Computed values

Fr₂AmCl₆ (I4/mmm, no. 139)
functional: HSE06
computed smallest direct gap: 1.87 eV

Ag₂PdSnF₈ (P1̄, no. 2)
functional: r²SCAN
computed smallest direct gap: 1.33 eV
computed band gap in the presence of spin-orbit coupling: 1.31 eV